We ran BEEF-vdW on Li₄NpO₅ [I4/m, #87] and found that its unit-cell volume is 201.1 Å³, its number of atoms in the cell is 20 and its volume per atom is 10.05 Å³.
When As₄O₇ [R-3m, #166] is calculated with r²SCAN+D4, the cell volume (hexagonal axes) is 1008 Å³ and the number of atoms in the cell is 66.
We ran PET-OMat-S (machine-learned potential) on Hf₃NbO₈ [P2/m, #10] and found that its unit cell volume is 151.5 Å³ and its number of formula units Z is 1.
When zinc-blende tin(II) sulfide is calculated with LDA, the unit cell volume (Z = 4) is 254.2 Å³.
We ran r2SCAN on La₂Y₄Sn₃O₂ [I4/mmm, #139] and found that its unit cell volume (Z = 2) is 567.6 Å³.
When CaTh(PO₄)₂ (calcium thorium phosphate) [I-4m2, #119] is calculated with r2SCAN, the unit cell volume (24 atoms) is 306.7 Å³.
We ran r2SCAN on CuAg₃Al₃ [R3, #146] and found that its unit-cell volume (hexagonal axes) is 325.9 Å³, its number of formula units Z is 3 and its volume per atom is 15.52 Å³.
We ran r2SCAN on LaPtSb [F-43m, #216] and found that its unit cell volume is 319.8 Å³, its number of formula units Z is 4 and its volume per atom is 26.65 Å³.
We ran PBEsol on zinc-blende mercuric telluride and found that its volume of the conventional unit cell is 275.9 Å³, its number of formula units Z is 4 and its volume per atom is 34.49 Å³.
When Pa₂TeO₈ [C2/m, #12] is calculated with r2SCAN, the cell volume is 284.0 Å³, the number of formula units Z is 2 and the volume per atom is 12.91 Å³.
When LaCuSiTe4 [P-1] is calculated with r²SCAN+rVV10, the unit cell volume is 851.5 Å³ and the number of atoms in the cell is 28.
When TiTa₂NbB₄ [Pmm2, #25] is calculated with r2SCAN, the volume of the unit cell is 88.72 Å³ and the number of formula units Z is 1.